NiGe(101) film on Ge(111) substrate, Ti on the Ni site at the interface (1.79×10¹⁴ per cm²) was studied in DFT-HSE06 (remark: an idealized interface; the same calculation in r2SCAN failed its lab check), where its segregation energy (from the interior of NiGe) equals -0.84 eV.
Within MACE-MPA-0 (machine-learned potential), GdBi2O4Cl (P4/mmm) (-3% biaxial strain in the (001) plane, other dimensions held) is found to have a lowest optical phonon at the zone centre (negative if imaginary) of 60.80 cm⁻¹.
hcp Sc (P63/mmc) was studied in DFT-r2SCAN, where its rms displacement along one axis at 298 K (Sc) equals 0.091 Å.
Within r2SCAN+rVV10, TiUCsTe5 (No. 51) is found to have a states at the Fermi level per eV per atom of its element (U 6d) of 0.10, a states at the Fermi level per eV per atom of its element (U 5f) of 0.93, a states at the Fermi level per eV per atom of its element (Ti 3d) of 0.32, a states at the Fermi level per eV per atom of its element (Te 5s) of 0.008 and a states at the Fermi level per eV per atom of its element (Te 5p) of 0.18.
the (10-11) ordered BaTe0.5Se0.5 surface (No. 166) (terminated by half a layer of Se, with Ba beneath) was studied in r2SCAN+rVV10, where its surface energy equals 0.72 J/m².
Within DFT-r2SCAN, In5ZnZr2 (No. 55) is found to have a mean interband ε2 from 800 to 2500 nm of 23.
C11b Ni2Ta was studied in DFT-r2SCAN, where its net moment equals 0.00 μB per atom.
Within PBEsol+DMFT, GaNi2Co (No. 123) (-3% biaxial strain in the (001) plane) is found to have a largest lasting moment of a d shell in the paramagnet of 0.843 μB, a largest instantaneous moment of a d shell of 1.560 μB and a mass enhancement of the quasiparticles of 2.149.
Within r2SCAN+rVV10, AuLaSb (No. 194) (remark: may be too low, without LO-TO splitting) is found to have a highest phonon frequency of 155 cm-1.
Ga2Ag7Ca3 (No. 166) was studied in DFT-r2SCAN, where its shear modulus equals 15.9 GPa, its Young's modulus equals 44.1 GPa, its Poisson ratio equals 0.39, its density equals 6.73 g/cm³, its hydrostatic bulk modulus equals 67.1 GPa and its universal anisotropy index equals 2.2.
NiZnSn (F-43m) was studied in DFT-r2SCAN, where its calculated band gap equals 0.00 eV.
Within r2SCAN+rVV10, Sn7Te2Cl10 (P1) is found to have a bulk modulus of 17 GPa.
Zn5MgS3Se3 (No. 156) was studied in DFT-HSE06, where its calculated band gap equals 2.74 eV.
farringtonite-type cobalt(II) phosphate (at 600 K) was studied in r2SCAN+U, where its median free path (heat carriers) equals 7.8 nm, its median speed (heat carriers) equals 2.8 km/s and its median lifetime (heat carriers) equals 2.6 ps.
Within r2SCAN+D3(BJ), a neutral Cl vacancy (site 1 of 2) in LaHCl2 (R3m) (28-atom cell) is found to have a net spin moment of the cell of 1 μB and a largest spin moment on one atom of 0.064 μB.
OsAlNaKO6 (No. 216) was studied in a learned potential, on a structure that the potential relaxed and DFT didn't, where its volume by a learned potential, on a structure that it relaxed and DFT didn't equals 10.71 Å³ per atom, its formation energy by a learned potential, on a structure that it relaxed and DFT didn't equals -1.835 eV per atom and its energy above rivals by a learned potential, on a structure that it relaxed and DFT didn't equals 114 meV per atom.
Within DFT (LDA), the (110) CdLi2Sb surface (No. 225) (9.5 Å film) is found to have a work function of 3.59 eV.
AuBa3I2 (No. 12) was studied in r2SCAN+rVV10, where its cohesive energy equals 3.56 eV/atom, its density equals 5.68 g/cm³ and its formation energy with spin-orbit coupling equals -1.323 eV/atom.
Within DFT-r2SCAN, In3ZnCa4 (No. 123) is found to have a width of hyperbolic range of 0.00 eV and a mean interband ε2 from 800 to 2500 nm of 15.
Within SCAN, SnPb2S3 (No. 71) is found to have a calculated smallest direct gap of 0.191 eV.
γ-lithium metaborate was studied in DFT-r2SCAN, where its strongest Raman line equals 585 cm-1, its strongest Raman line percent of area equals 67, its strongest Raman line efficiency equals 15 ×10⁻⁹ per cm per sr, its total Raman efficiency equals 23 ×10⁻⁹ per cm per sr and its mean electronic permittivity equals 2.81.
Ba3SSe2 (Immm) (on the lattice of Sr3SSe2) was studied in DFT-HSE06, where its calculated smallest direct gap equals 2.474 eV.
SnRhCa2O6 (No. 14) was studied in DFT-r2SCAN, where its rms displacement along one axis at 298 K (Ca) equals 0.080 Å, its rms displacement along one axis at 298 K (Rh) equals 0.051 Å, its rms displacement along one axis at 298 K (Sn) equals 0.056 Å and its rms displacement along one axis at 298 K (O) equals 0.080 Å.
RuLa2Ba (No. 160) was studied in DFT-r2SCAN, where its states at the Fermi level equals 0.44 per eV per atom.
largely disordered Ta3Sr on amorphous Al2O3 with 7 O/nm² between them was studied in r2SCAN with HSE06 band edges (remark: a learned potential made the glass; doubtful), where its hole barrier equals 5.18 eV.
Within DFT-r2SCAN, Cu6LuO8 (No. 225) is found to have a quadrupole coupling size (Cu) of 4.33 MHz, a highest NQR line (Cu) of 2.20 MHz, a field gradient Vzz (O) of -12.0 ×10²¹ V/m², a field gradient's asymmetry (O) of 0.14, a quadrupole coupling size (O) of 7.41 MHz and a highest NQR line (O) of 2.21 MHz.
Pd3Te4 (No. 166) was studied in r2SCAN+rVV10, where its width of hyperbolic range equals 0.00 eV and its mean interband ε2 from 800 to 2500 nm equals 57.
Ir2HfY (No. 123) was studied in DFT-r2SCAN, where its lattice constant a equals 3.217 Å, its lattice constant c equals 7.225 Å, its density equals 14.47 g/cm³, its mean distance to the nearest neighbour equals 2.845 Å and its mean distance from Ir to its 13 nearest neighbours equals 3.026 Å.
GaCuI3Cl (No. 1) was studied in r2SCAN+rVV10, where its electrons per atom (filled shells, Cu 3d) equals 9.8, its band centre from the valence band top (filled shells, Cu 3d) equals -0.84 eV, its electrons per atom (filled shells, Ga 4s) equals 1.1, its band centre from the valence band top (filled shells, Ga 4s) equals -7.86 eV, its electrons per atom (filled shells, Ga 4p) equals 1.7 and its electrons per atom (filled shells, I 5p) equals 5.2.
Within r2SCAN+rVV10, C32H32N2O4S4 (No. 2) is found to have an energy above hull of 169 meV/atom, a cohesive energy of 4.93 eV/atom and a density of 1.45 g/cm³.
Interstitial O in Na3SbO3 (I-43m) (in the growth that favours it most) was studied in r2SCAN with HSE06 band edges, where its formation energy with Fermi level at valence band top (charge 0) equals 1.96 eV, its formation energy with Fermi level at valence band top (charge -1) equals 3.79 eV and its formation energy with Fermi level at valence band top (charge -2) equals 7.00 eV.
Within DFT-r2SCAN, Pd8Te (No. 139) is found to have a unscreened plasma energy of free electrons of 4.37 eV, a least unscreened plasma energy over polarisations of 4.23 eV, a plasmonic quality −ε1/ε2 at 633 nm of 0.77, a sunlight absorbed by an opaque piece of 29 %, a daylight through a 10 nm film of 24 % and a width of hyperbolic range of 0.00 eV.